DFT results

InSe₂H in No. 9 by DFT (r2SCAN) -> unit-cell volume (16 atoms) 403.0 Å³, volume per atom 25.19 Å³
Zr₃HfCN₃ in No. 25 by HSE03 -> volume of the unit cell (Z = 1) 96.49 Å³, volume per atom 12.06 Å³
Zn₂Co₅Fe in No. 139 by DFT (PBEsol) -> cell volume 177.2 Å³, number of atoms in the cell 16
PtPdLaGe₂ in No. 119 by MACE-MPA-0 (machine-learned potential) -> unit cell volume 196.8 Å³, number of formula units Z 2, volume per atom 19.68 Å³
Mg2CdWO6 in R3 by DFT (r2SCAN) -> unit cell volume (hexagonal axes, Z = 3) 340.5 Å³, volume per atom 11.35 Å³
KSbS in No. 11 by MACE-MPA-0 (machine-learned potential) -> unit-cell volume (Z = 2) 216.2 Å³
Ni₄Fe₅Mn in No. 99 by SevenNet-l3i5 (machine-learned potential) -> cell volume V (Z = 1) 115.6 Å³
Co₂SbAsSe₂ in No. 4 by PET-OMat-S (machine-learned potential) -> volume of the unit cell (Z = 2) 206.1 Å³
ordered AlP₀.₄As₀.₄Sb₀.₂ in No. 44 by PET-OMAD-S (machine-learned potential) -> conventional cell volume 459.4 Å³, number of atoms in the cell 20
Ti2ZrMo2 in R-3m by MACE-MPA-0 (machine-learned potential) -> unit cell volume (hexagonal axes) 261.5 Å³, number of formula units Z 3, volume per atom 17.43 Å³
Gd₂MgGe₂ in No. 127 by DFT (PBE) -> unit cell volume (Z = 2) 231.5 Å³
ScVO2(SeO3)2 in P21/c by r2SCAN+rVV10 -> unit cell volume (48 atoms) 630.7 Å³, volume per atom 13.14 Å³
Li₃As (trilithium arsenide) in No. 191 by PET-OMAD-S+D3(BJ) (machine-learned potential) -> conventional cell volume 80.13 Å³, number of formula units Z 1, volume per atom 20.03 Å³
AuAlS2 in Pccm by rVV10 -> volume of the conventional unit cell (Z = 2) 182.4 Å³
BaHo2O4 in Pnma by DFT (r2SCAN) -> cell volume (Z = 4) 429.0 Å³
Na₄Sr₂O₉P₂ in No. 139 by DFT (r2SCAN) -> volume of the conventional unit cell 487.6 Å³, number of atoms in the cell 34
In₄Sr in No. 139 by DFT (PBE) -> unit cell volume 304.0 Å³, number of atoms in the cell 10
SnMnF₆ in No. 2 by DFT (r2SCAN) (remark: not the ground state) -> volume of the unit cell 115.6 Å³, number of atoms in the cell 8
Zn₂MgS₃ in No. 119 by r2SCAN+rVV10 -> unit cell volume (12 atoms) 244.3 Å³, volume per atom 20.36 Å³
12R-FeLiRb₂F₆ in No. 166 by r2SCAN+U -> cell volume V (hexagonal axes) 855.0 Å³, number of atoms in the cell 60, volume per atom 14.25 Å³
PdZrBa₂O₆ in No. 225 by DFT-LDA -> unit cell volume 528.4 Å³, number of atoms in the cell 40, volume per atom 13.21 Å³
ordered CsSnP₀.₅Sb₀.₅ in No. 156 by hybrid DFT (HSE06) -> volume of the conventional unit cell 225.9 Å³, number of atoms in the cell 6, volume per atom 37.64 Å³
PaKP₂ in No. 166 by HSEsol -> volume of the unit cell (hexagonal axes) 322.1 Å³, number of formula units Z 3, volume per atom 26.84 Å³
Ag₃NaGe₂S₆ in No. 1 by DFT (PBE) -> unit cell volume (12 atoms) 284.5 Å³
ReW₃ in No. 131 by MACE-MPA-0 (machine-learned potential) -> unit-cell volume 128.2 Å³, number of formula units Z 2, volume per atom 16.02 Å³
FeScGe in No. 189 by DFT (PBE) -> unit-cell volume (9 atoms) 144.3 Å³
C2MgN2S2 in P21/c by rVV10 -> unit-cell volume (Z = 2) 249.6 Å³, volume per atom 17.83 Å³
Sr3In4Ga2 in C2/m by DFT (r2SCAN) -> volume of the conventional unit cell (Z = 2) 517.3 Å³
SnSr₄Te₅ in No. 139 by MACE-MPA-0 (machine-learned potential) -> unit cell volume 739.9 Å³, number of formula units Z 2, volume per atom 37.00 Å³
stillwellite-type barium borophosphate by PBE0 -> unit cell volume (24 atoms) 309.1 Å³, volume per atom 12.88 Å³
rutile TiO2 in P42/mnm by DFT (PBEsol) -> unit cell volume 62.30 Å³, number of formula units Z 2
Nb₂PbBaO₆ in No. 123 by DFT (PBEsol) -> cell volume V (Z = 1) 133.1 Å³, volume per atom 13.31 Å³